DFT results

Task: estimate the revPBE result for monoclinic boron sulfide (remark: it relaxed far from the starting structure).
Answer: unit cell volume 1675 Å³ and number of formula units Z 8

Task: estimate the GGA-PBE result for MnP-type PtGe [Pnma].
Answer: unit cell volume (Z = 4) 135.7 Å³

Task: estimate the GFN1-xTB (tight binding) result for zinc-blende SiGe.
Answer: unit cell volume 185.1 Å³, number of formula units Z 4 and volume per atom 23.13 Å³

Q: What does GGA-PBEsol give for luzonite AlGa3As4?
A: The unit cell volume (8 atoms) is 181.6 Å³.

Q: What does SCAN+rVV10 give for ScAl3O6 [P-6m2]?
A: The unit cell volume is 100.4 Å³ and the number of atoms in the cell is 10.

Q: What does GGA-PBEsol give for LaHg2Zn [Fm-3m]?
A: The unit cell volume (Z = 4) is 370.5 Å³.

Task: estimate the r²SCAN result for MgZnSe2 [I-42d].
Answer: unit cell volume (16 atoms) 391.7 Å³ and volume per atom 24.48 Å³

Task: estimate the r2SCANh result for monoclinic sodium hexafluoroaluminate.
Answer: unit cell volume 228.8 Å³, number of formula units Z 2 and volume per atom 11.44 Å³

Q: What does r²SCAN give for Zr2AuAl [I4/mmm]?
A: The unit cell volume is 154.0 Å³ and the number of atoms in the cell is 8.

Q: What does GGA-PBEsol give for Al6PAs2Sb3 [Pm]?
A: The unit cell volume is 304.9 Å³ and the number of atoms in the cell is 12.

Task: estimate the r²SCAN result for MgK2SiSe4 [I-42m].
Answer: unit cell volume 502.9 Å³, number of atoms in the cell 16 and volume per atom 31.43 Å³

Task: estimate the r²SCAN result for α-ThSi2-type lanthanum disilicide.
Answer: unit cell volume (Z = 4) 262.0 Å³ and volume per atom 21.84 Å³

Task: estimate the r2SCAN+rVV10 result for Al3Se [R-3m].
Answer: unit cell volume (hexagonal axes) 228.2 Å³ and number of formula units Z 3

Q: What does BLYP give for CsAgCdS2 [I-4m2]?
A: The unit cell volume is 301.0 Å³ and the number of atoms in the cell is 10.

Task: estimate the r²SCAN result for CaAu4Zn9 [I4/mcm].
Answer: unit cell volume (Z = 4) 940.8 Å³

Q: What does r2SCAN+rVV10 give for SnNS3 [R-3]?
A: The unit cell volume (hexagonal axes, Z = 6) is 604.8 Å³.

Task: estimate the HSE06+D3 result for magnesium hydride [Cmce].
Answer: unit cell volume (Z = 4) 123.6 Å³

Q: What does r²SCAN give for MgTbNi [Cmcm]?
A: The unit cell volume is 250.8 Å³ and the number of formula units Z is 4.

Task: estimate the SevenNet-0 (machine-learned potential) result for Ca2NH [P-3m1].
Answer: unit cell volume (Z = 1) 66.43 Å³

Q: What does r²SCAN give for cubic Laves phase SrRh2?
A: The unit cell volume is 460.3 Å³, the number of atoms in the cell is 24 and the volume per atom is 19.18 Å³.

Q: What does r²SCAN give for Y4Co3Zn [Pmm2] (remark: doubtful: it relaxed to a cell whose proportions differ from the given one's by over 8%)?
A: The unit cell volume is 173.5 Å³ and the number of atoms in the cell is 8.

Task: estimate the SCAN result for TiRhCu2 [P4/mmm].
Answer: unit cell volume (4 atoms) 51.49 Å³ and volume per atom 12.87 Å³

Q: What does PW91 give for fluorite HfH2 [Fm-3m]?
A: The unit cell volume is 105.6 Å³, the number of atoms in the cell is 12 and the volume per atom is 8.804 Å³.

Task: estimate the r²SCAN result for NbW2Al [I4/mmm].
Answer: unit cell volume (Z = 2) 128.1 Å³ and volume per atom 16.01 Å³